Simulation summary

We ran r2SCAN on La3Bi5O12 (I-43m) and found that its B/G ratio is 1.57, its speed of longitudinal sound waves is 3.70 km/s, its transverse sound velocity is 2.17 km/s, its Debye-averaged speed of sound is 2.40 km/s, its characteristic Debye temperature Θ is 271 K and its minimum lattice contribution to the thermal conductivity is 0.64 W m-1 K-1.
We ran r2SCAN+U on MoFeO4F (C2/c) and found that its B/G ratio is 1.24, its speed of longitudinal sound waves is 4.61 km/s, its transverse sound velocity is 2.87 km/s, its Debye-averaged speed of sound is 3.16 km/s, its characteristic Debye temperature Θ is 387 K and its minimum lattice contribution to the thermal conductivity is 0.97 W m-1 K-1.